First-principles data

compound  symmetry  case  theory  phonon frequency at 50% of cumulative κ_lat (grain size 100 nm) [cm^-1]  phonon frequency at 90% of cumulative κ_lat (grain size 100 nm) [cm^-1]
Ba4OF6  P42/nmc, tetragonal  for T = 300 K  r²SCAN  49  100
Ba2YFeO6  Fm-3m  at 300 K  r2SCAN+U  115  254